Crystal  Method  Remark  Vth change [V]  Increase in stack thickness [Å]  Energy per cation relative to the crystalline oxide [eV]
amorphous SiO$_2$/largely crystalline HfO$_2$ with a layer of Rb oxide at 10.9×10¹⁴ cations/cm²  DFT (r2SCAN)  a learned potential made the glass; this method failed its lab check  -2.973  4.293  -1.456
amorphous SiO2/HfO2 with an oxide layer of 75% Y and 25% Nb  DFT (r2SCAN)  a learned potential made the glass  -0.374  2.73  -0.102
amorphous SiO2/largely crystalline HfO2 with an oxide layer of 75% Th and 25% Al  DFT (r2SCAN)  a learned potential made the glass  -0.252  2.857  0.525
a-SiO$_2$/largely crystalline HfO$_2$ stack with a dipole layer of 50% Ba/50% Rb oxide  DFT (r2SCAN)  a learned potential made the glass  -1.640  3.040  -1.590